Computed values

Heusler ScPd2Sn by r²SCAN → states at Fermi level with spin-orbit coupling 0.43 per eV per atom
SrMg5Bi4 (No. 164) by HSE06 + spin-orbit coupling → undoped conductivity over relaxation time (300 K) 1.4 ×10¹⁸ per Ω m s, undoped conductivity over relaxation time (600 K) 4.3 ×10¹⁸ per Ω m s, undoped conductivity over relaxation time (900 K) 8.1 ×10¹⁸ per Ω m s
InGaZnO4 (P2/m), F on O's site next to interstitial H, an ordered alloy by HSE (remark: at or just beyond a band edge in HSE06) → transition level above valence band (+2/0) 3.21 eV, transition level below conduction band (+2/0) -0.23 eV
SrCuMnTe3 (No. 63) by r2SCAN+rVV10 → mean Bader charge (Sr) 1.47 e, mean Bader charge (Cu) 0.17 e, mean Bader charge (Mn) 1.00 e, mean Bader charge (Te) -0.88 e
AlTa2Te4 (No. 14) by r2SCAN+rVV10 → elastic constant (C46) 2.0 GPa
NiSi (210)–Ir (111) interface by r2SCAN+rVV10 (remark: this method failed its lab check) → work of separation 4.04 J/m², work of adhesion (at most twice the metal's surface energy) 4.04 J/m², contact angle 67 degrees
BiTaCl8 (No. 15), (010)-oriented surface by r2SCAN+rVV10 → surface energy 0.08 J/m2
Tl2MgRh3F12 (No. 166) by r²SCAN → Curie temperature 80 K, mean field temperature 192 K, Curie Weiss temperature 192 K, magnon bandwidth 481 meV